According to DFT-r2SCAN, Sm<sub>3</sub>Co<sub>2</sub>Ge<sub>7</sub> (Cmmm) has a volume of the conventional unit cell (Z = 2) of 448.1 Å³ and a volume per atom of 18.67 Å³.
According to HSEsol, AgCuSn (I4mm) has a volume of the conventional unit cell (Z = 2) of 103.7 Å³.
According to PBE+U, Ag<sub>2</sub>MnTlF<sub>7</sub> (Imma) has a volume of the conventional unit cell of 710.2 Å³, a number of atoms in the cell of 44 and a volume per atom of 16.14 Å³.
According to DFT-r2SCAN, RbBiOsO<sub>6</sub> (P312) has a volume of the conventional unit cell of 165.1 Å³ and a number of atoms in the cell of 9.
According to DFT-r2SCAN, Zr<sub>2</sub>Ti<sub>2</sub>CN<sub>3</sub> (R3m) has a volume of the conventional unit cell (hexagonal axes) of 264.8 Å³ and a number of formula units Z of 3.
At the r2SCAN+rVV10 level, RuSiO5 (P21) shows a volume of the conventional unit cell (70 atoms) of 847.0 Å³.
According to SevenNet-l3i5 (machine-learned potential), RhAl (P-6m2) has a volume of the conventional unit cell (2 atoms) of 29.05 Å³ and a volume per atom of 14.52 Å³.
At the DFT-PBEsol level, HfWO<sub>4</sub> (I4<sub>1</sub>md) shows a volume of the conventional unit cell of 282.5 Å³ and a number of atoms in the cell of 24.
At the DFT-r2SCAN level, purple plague (AuAl2) (Fm-3m) shows a volume of the conventional unit cell (Z = 4) of 217.1 Å³.
At the PET-MAD-S 1.6 (machine-learned potential) level, Ge<sub>4</sub>SiC (P3m1) shows a volume of the conventional unit cell (Z = 1) of 109.9 Å³.
According to DFT-PBE, W<sub>7</sub>Nb (Pm-3) has a volume of the conventional unit cell (8 atoms) of 133.3 Å³.
According to DFT-PBEsol, Y2PtZn (Amm2) has a volume of the conventional unit cell (Z = 2) of 175.6 Å³.
According to DFT-r2SCAN, Ba<sub>3</sub>VO<sub>5</sub> (I4/mcm) has a volume of the conventional unit cell of 627.8 Å³ and a number of formula units Z of 4.
According to GFN1-xTB (tight binding), Ge2Si (C2/m) has a volume of the conventional unit cell (Z = 4) of 282.3 Å³.
At the PET-OMAD-S (machine-learned potential) level, BaC<sub>2</sub>N<sub>2</sub>S<sub>2</sub> (C2/c) shows a volume of the conventional unit cell of 595.3 Å³ and a number of atoms in the cell of 28.
According to PET-OMat-S (machine-learned potential), Ta<sub>2</sub>O<sub>5</sub> (Pmm2) has a volume of the conventional unit cell of 179.0 Å³ and a number of formula units Z of 2.
At the MACE-MPA-0 (machine-learned potential) level, ZrCuAl (Imma) shows a volume of the conventional unit cell of 195.4 Å³ and a number of formula units Z of 4.
At the DFT-HSE06 level, PdPtH<sub>6</sub> (R-3) shows a volume of the conventional unit cell (hexagonal axes) of 209.1 Å³, a number of atoms in the cell of 24 and a volume per atom of 8.712 Å³.
According to DFT-HSE06, Zr9Mo4O3 (P63/mmc) has a volume of the conventional unit cell (32 atoms) of 545.3 Å³.
According to MACE-MPA-0 (machine-learned potential), YAuO (P4/nmm) has a volume of the conventional unit cell (6 atoms) of 108.8 Å³.
At the BEEF-vdW level, Sc<sub>4</sub>CSeS<sub>2</sub> (I4/mmm) shows a volume of the conventional unit cell (16 atoms) of 280.6 Å³.
At the r2SCAN+rVV10 level, Mg<sub>2</sub>WMo<sub>5</sub>S<sub>8</sub> (P1) shows a volume of the conventional unit cell of 280.3 Å³ and a number of formula units Z of 1.
At the DFT-PBEsol level, PtAuCuIn (F222) shows a volume of the conventional unit cell of 252.1 Å³ and a number of atoms in the cell of 16.
According to r2SCAN+D3(BJ), TiSn<sub>2</sub>Se<sub>6</sub> (C2/m) has a volume of the conventional unit cell (Z = 2) of 452.2 Å³.